DFT results

At the HSE06 level, rutile chromium(IV) oxide shows a calculated single-spin-channel band gap of 3.77 eV.

According to HSE06, Heusler Co2FeGe (Fm-3m) has a calculated single-spin-channel band gap of 1.87 eV.